DFT results

crystal, space group, functional, result
Rb2RhCl6, Fm-3m, r2SCAN+rVV10, electric field gradient Vzz at Rb 0.00 ×10²¹ V/m²; electric field gradient Vzz at Rh 0.00 ×10²¹ V/m²; electric field gradient Vzz at Cl 19.9 ×10²¹ V/m²; quadrupole asymmetry parameter for chlorine 0.00; absolute value of eQV_zz/h at the chlorine nucleus 39.4 MHz; maximum chlorine nuclear quadrupole resonance (NQR) frequency 19.7 MHz
GaSi₃V₁₂, Pmmm, r2SCAN meta-GGA, electric field gradient Vzz at Ga -0.85 ×10²¹ V/m²; quadrupole asymmetry parameter for gallium 0.99; absolute value of eQV_zz/h at the gallium nucleus 3.52 MHz; maximum gallium nuclear quadrupole resonance (NQR) frequency 2.03 MHz
MgZrMn2Ge2, P4mm, r2SCAN meta-GGA, electric field gradient Vzz at Mg -1.07 ×10²¹ V/m²; quadrupole asymmetry parameter for magnesium 0.00; absolute value of eQV_zz/h at the magnesium nucleus 5.16 MHz; maximum magnesium nuclear quadrupole resonance (NQR) frequency 1.55 MHz; electric field gradient Vzz at Zr -4.95 ×10²¹ V/m²; quadrupole asymmetry parameter for zirconium 0.00
BaBiMgSb, I4/mmm, r2SCAN+rVV10, electric field gradient Vzz at Ba -0.23 ×10²¹ V/m²; quadrupole asymmetry parameter for barium 0.00; absolute value of eQV_zz/h at the barium nucleus 1.34 MHz; maximum barium nuclear quadrupole resonance (NQR) frequency 0.669 MHz; electric field gradient Vzz at Mg 0.00 ×10²¹ V/m²; electric field gradient Vzz at Bi 13.0 ×10²¹ V/m²
Ga₂GeY₂, C2/m, r2SCAN meta-GGA, electric field gradient Vzz at Ge -6.90 ×10²¹ V/m²; quadrupole asymmetry parameter for germanium 0.27; absolute value of eQV_zz/h at the germanium nucleus 32.7 MHz; maximum germanium nuclear quadrupole resonance (NQR) frequency 5.42 MHz
MgCrV(PO4)2(OH)2, P-1, r2SCAN+U, electric field gradient Vzz at Mg -0.86 ×10²¹ V/m²; quadrupole asymmetry parameter for magnesium 0.45; absolute value of eQV_zz/h at the magnesium nucleus 4.12 MHz; maximum magnesium nuclear quadrupole resonance (NQR) frequency 1.19 MHz; electric field gradient Vzz at Cr -1.21 ×10²¹ V/m²; quadrupole asymmetry parameter for chromium 0.96
Au₅Ba₆Ge, Cmmm, r2SCAN meta-GGA, electric field gradient Vzz at Ge -3.21 ×10²¹ V/m²; quadrupole asymmetry parameter for germanium 0.43; absolute value of eQV_zz/h at the germanium nucleus 15.2 MHz; maximum germanium nuclear quadrupole resonance (NQR) frequency 2.50 MHz
Ni₄Rh₂Y, I4/mmm, r2SCAN meta-GGA, electric field gradient Vzz at Y 0.84 ×10²¹ V/m²; quadrupole asymmetry parameter for yttrium 0.00; electric field gradient Vzz at Ni -1.47 ×10²¹ V/m²; quadrupole asymmetry parameter for nickel 0.38; absolute value of eQV_zz/h at the nickel nucleus 5.75 MHz; maximum nickel nuclear quadrupole resonance (NQR) frequency 2.94 MHz